Calculated properties

GaAlBSb3 [Imm2, No. 44] by r2SCAN => volume of the conventional unit cell 303.2 Å³, number of atoms in the cell 12